First-principles data

Calculations on Ti3C2Se in P6_3/mmc, #194 with r²SCAN with the coupling to phonons yield a γ (r2SCAN) of 3.04 mJ/(mol K²). With r²SCAN with the coupling to phonons, we obtain for Ti2Mo2C3 in R-3m a γ (r2SCAN) of 12.28 mJ/(mol K²).